Computed values

The (101) surface of Rb2WS4 (space group Pnma) (ending in 2 S over Rb) was studied in r²SCAN+rVV10, where its theoretical energy gap at the surface equals 1.76 eV. Within rigid-ion Morse (force field), orthorhombic MnNiO2 (space group #65) (under 4 GPa pressure) is found to have a lowest Γ-point phonon frequency excluding acoustic modes (imaginary reported as negative) of 141.8 cm-1. Within r²SCAN + SOC, Ba3Sc2Sb4 (space group C2/m) is found to have a valence-band spin splitting of 0.00 meV, a valence-band spin-splitting constant of 0.00 eV Å, a CB spin splitting of 0.00 meV and a spin-splitting coefficient αCB of 0.00 eV Å. Within r2SCAN meta-GGA, beta-Y2NCl3 is found to have a root-mean-square displacement of yttrium atoms along a at 298 K of 0.108 Å, a √⟨u_b²⟩ of Y at 298 K of 0.081 Å, a root-mean-square displacement of yttrium along the c axis at 298 K of 0.100 Å, a root-mean-square displacement of nitrogen atoms along a at 298 K of 0.110 Å, a √⟨u_b²⟩ of N at 298 K of 0.087 Å and a root-mean-square displacement of nitrogen along the c axis at 298 K of 0.101 Å. Sc2CrN3 (space group C2/m) was studied in PBEsol+DMFT, where its largest screened d-shell local moment in the paramagnetic phase equals 2.804 μB and its largest instantaneous d-shell magnetic moment equals 3.037 μB. orthorhombic Fe5B2 (space group #65) was studied in r²SCAN + SOC, where its magnetic anisotropy energy density equals 0.68 MJ/m³, its E_MAE equals 0.058 meV per magnetic atom, its anisotropy field equals 0.82 T, its magnetic hardness parameter κ equals 0.44, its BH_max limit equals 830 kJ/m³ and its spin magnetization μ₀M equals 2.09 T. rhombohedral La2ZnIrO6 (space group #148) was studied in r2SCAN meta-GGA, where its Ir 5d orbital occupancy per atom equals 6.7, its occupied Ir 5d band center relative to the valence band maximum equals -3.51 eV, its O 2p orbital occupancy per atom equals 4.9 and its occupied O 2p band center relative to the valence band maximum equals -3.91 eV. monoclinic Y4N2Te2S (space group #12) (600 K) was studied in r2SCAN meta-GGA, where its lattice thermal conductivity along the a axis equals 2.2 W m⁻¹ K⁻¹, its lattice thermal conductivity κl in the b direction equals 2.7 W m⁻¹ K⁻¹ and its lattice thermal conductivity along the c axis equals 2.0 W m⁻¹ K⁻¹.